Simulation summary

At the a dielectric-dependent hybrid + spin-orbit coupling level, KTa0.25Nb0.75O3/KTa0.5Sb0.5O3 on KTa0.5Sb0.5O3(001) (remark: this method failed a lab check: barrier for electrons) shows a CBM of KTa₀.₅Sb₀.₅O₃ relative to KTa₀.₂₅Nb₀.₇₅O₃ of 1.512 eV.

At the HSE06 + spin-orbit coupling level, a GaAs/In₀.₁₈₇₅Ga₀.₈₁₂₅As heterostructure on GaP₀.₆₂₅Sb₀.₃₇₅(001) shows a CBM of In₀.₁₈₇₅Ga₀.₈₁₂₅As relative to GaAs of -0.180 eV, a VBM of GaAs relative to In₀.₁₈₇₅Ga₀.₈₁₂₅As of -0.024 eV, a calculated energy gap of GaAs of 1.215 eV and a calculated energy gap of In₀.₁₈₇₅Ga₀.₈₁₂₅As of 1.011 eV.